According to hybrid DFT (HSE06), AgZnGaTe3 (space group Cm, no. 8) has a total magnetic moment of 0.00 μB per formula unit. At the DFT (r2SCAN) level, LiAlS2 (space group P43212, no. 96) shows a total magnetic moment of 0.00 μB per formula unit. At the DFT (r2SCAN) level, Zr3N4 (space group P63/m, no. 176) shows a total magnetic moment of 0.00 μB per formula unit. At the r²SCAN+U level, BaVO3 (space group Pm-3m, no. 221) shows a total magnetic moment of 1.0 μB per formula unit.